Calculated properties

Task: estimate the HSE06 result for CdIn7 in Fm-3m.
Answer: mean atomic volume 26.2 Å³/atom